First-principles data

With r²SCAN, we obtain for MgPtSi (Pnma) a percentage lattice strain Δa/a at 1% volume dilatation of 0.50, a percent change in lattice parameter b per 1% change in volume of 0.35 and a percent change in lattice parameter c per 1% change in volume of 0.15.
Calculations on Nb6BiSb (Pm-3) with r²SCAN yield a mean atomic volume of 18.8 Å3/atom.